Calculated properties

Calculations on LaAgAuTl (F-43m, No. 216) with GGA-PBE yield a unit cell volume of 391.7 Å³ and a number of atoms in the cell of 16.

Calculations on BaSnOsO6 (C2) with GGA-PBEsol yield a cell volume (Z = 2) of 281.5 Å³ and a volume per atom of 15.64 Å³.